{"compound": "barium silver mercury oxide (BaAg2Hg2O4)", "space_group": "P4/nbm", "method": "r2SCAN", "calculated min. direct gap (incl. SOC) [eV]": 1.76}
{"compound": "barium zirconium iodide (BaZrI6)", "space_group": "C2/m", "method": "r²SCAN+rVV10", "calculated min. direct gap (incl. SOC) [eV]": 1.78}
{"compound": "sodium thallium indium sulfide (Na2TlInS4)", "space_group": "P2/m", "method": "r2SCAN", "calculated min. direct gap (incl. SOC) [eV]": 1.15}
{"compound": "rubidium indium tungsten oxide (RbInW2O8)", "space_group": "P-3m1", "method": "r2SCAN", "calculated min. direct gap (incl. SOC) [eV]": 5.22}
{"compound": "SrSn5Te6", "space_group": "C2/m", "method": "r²SCAN+rVV10", "calculated min. direct gap (incl. SOC) [eV]": 0.36}
{"compound": "C20H15AuN2Sn", "space_group": "C2/c", "method": "r²SCAN+rVV10", "calculated min. direct gap (incl. SOC) [eV]": 4.00}
{"compound": "iridium vanadium oxide (IrV3O9)", "space_group": "C2/c", "method": "r2SCAN", "calculated min. direct gap (incl. SOC) [eV]": 0.73}